Simulation summary

| crystal | space group | functional | remark | ΔH_mix relative to Pb2CdSe3 (Immm) and Pb2CdTe3 (Immm) [meV per atom] |
|---|---|---|---|---|
| Pb4Cd2Te5Se | C2/m | r²SCAN | doubtful: the cell and its end members may not have kept one structure | 6.853 |